* BeHg3S4 (I-42m): r²SCAN net moment 0.00 μB/formula unit
* tetragonal perovskite O3SnTi (P4mm): r²SCAN net moment 0.00 μB/formula unit
* MnI2 (manganese iodide) (C2/m): optB86b-vdW net moment 0.00 μB/formula unit
* BaCuTe3Ti (Cmcm): r²SCAN (remark: the magnetic order is undecided) net moment 1.00 μB/formula unit
* C12CsMo3O6Ti12 (P-62m): r²SCAN net moment 0.00 μB/formula unit
* CoFeTe4 (P2/m): r2SCAN+rVV10 net moment 0.00 μB/formula unit
* ZnMn2O3 (I-4m2): r²SCAN net moment 0.00 μB/formula unit
* CoNiSn2 (P4/mmm): PBE net moment 0.49 μB/formula unit
* HfO12Sr4Ti3 (Cmmm): HSE06 net moment 0.00 μB/formula unit
* Heusler Co2SnTi (Fm-3m): B3LYP net moment 2.0 μB/formula unit
* CsNb3S6 (P-62m): r2SCAN+rVV10 net moment 0.71 μB/formula unit
* F4NaRu (Fdd2): r²SCAN net moment 0.00 μB/formula unit
* Bi3CuZr2 (P-4m2): r²SCAN net moment 0.00 μB/formula unit
* L21 GaMn2V: LAK net moment 4.77 μB/formula unit
* BeTeZr (I4/mmm): r²SCAN (remark: the magnetic order is undecided) net moment 0.00 μB/formula unit
* zincochromite (zinc chromite): PBE+U (remark: in its own antiferromagnetic order) net moment 0.00 μB/formula unit